First-principles data

YZrPd2 [P4/mmm] by DFT-r2SCAN => ε″ (interband, 3 eV) 5.0, ε″ (interband, 5 eV) 11
rhombohedral Mg2CrRuO6 [R3] by r2SCAN+U => magnetic moment per atom 0.0 μB per atom
chalcopyrite AgGaSe2, self-trapped electron polaron by DFT-r2SCAN (remark: no self-trapped carrier was found) => EST 0.00 eV
Sc3Zr2Al [Cmmm] by DFT-r2SCAN => Sc 3d electron count per atom (filled states) 1.8, barycentre of the filled part of the Sc 3d band referenced to the Fermi energy -1.13 eV, Zr 4d electron count per atom (filled states) 3.2, barycentre of the filled part of the Zr 4d band referenced to the Fermi energy -1.14 eV, Al 3p electron count per atom (filled states) 2.7, barycentre of the filled part of the Al 3p band referenced to the Fermi energy -1.92 eV
tetragonal HfV2 [I4122] by DFT-r2SCAN (remark: metallic, and in good metals electrons carry most of the heat) => bulk-to-shear modulus ratio 3.37, compressional wave velocity 4.21 km/s, vt 1.94 km/s, average speed of sound 2.19 km/s, θ_Debye 254 K, theoretical minimum κL 0.69 W m-1 K-1 [experimental value: HfV2 (Laves phase, Fd-3m): Debye temperature 187 K (calorimetric)]
iodosodalite (Na4Al3Si3O12I), absolute temperature 600 K by DFT-r2SCAN => median mean free path of heat-carrying phonons 4.4 nm, median phonon group velocity (heat-carrying modes) 2.4 km/s, median τph (heat carriers) 1.9 ps
triclinic AlGaNb2O8 [P-1] by DFT-r2SCAN (remark: doubtful) => directional harmonic mean hole mass ⟨1/mh*⟩⁻¹ 2.147 m₀
tetragonal Ba2CuTeO6 [I4/mmm], absolute temperature 300 K by DFT-r2SCAN => κph 3.8 W m-1 K-1, lattice thermal conductivity κl in the absence of isotopic disorder 3.8 W m-1 K-1, lattice contribution to the thermal conductivity with 100 nm grains 3.1 W m-1 K-1, phononic thermal diffusivity 1.5 mm²/s, volumetric specific heat at constant volume 2.51 MJ/(m³ K), heat-capacity-weighted anharmonic linewidth (% of frequency) 3.0
Sr2Au6ZnSn [C2/m] by DFT-r2SCAN => computed band gap 0.0 eV
tetragonal LaRhGa4Si2 [P4/mmm], using the LaRhAl4Si2 cell parameters by DFT-HSE06 => elastic stiffness constant C33 151.5 GPa, elastic stiffness constant C44 58.76 GPa, Hill-averaged Poisson ratio 0.348, longitudinal wave velocity of the polycrystalline aggregate 4.822 km/s, polycrystalline shear wave velocity 2.329 km/s, Debye temperature from elastic constants 297.2 K
orthorhombic Sc6CdTe2 [Pnma] by DFT-PBEsol => formation energy per atom -0.6 eV atom⁻¹
tetragonal K2TeBr4 [I4/mmm] by AFQMC on cohesion (against r2SCAN+rVV10) => change in cohesive energy on going from DFT to auxiliary-field QMC -0.05 eV atom⁻¹